{"formula": "LaZnSbO", "sg": "P4/nmm", "case": "(101) surface, ending in Sb over ZnO, from the bulk band edges", "xc": "HSE06", "surface ionization energy [eV]": 4.42}